AlLaAg$_{2}$ (space group R$\bar{3}$m, #166) by DFT-r2SCAN → unit-cell volume (hexagonal axes, Z = 3) 275.2 Å³
BaRh2GaAs (space group I4mm) by DFT-r2SCAN → volume of the unit cell 213.6 Å³, number of formula units Z 2
W$_{2}$Mn$_{2}$SiB$_{4}$ (space group Immm, #71) by DFT-r2SCAN → conventional cell volume 174.4 Å³, number of atoms in the cell 18, volume per atom 9.690 Å³
In$_{4}$NPAs$_{2}$ (space group P1, #1) by DFT-PBEsol → volume of the unit cell 190.3 Å³, number of formula units Z 1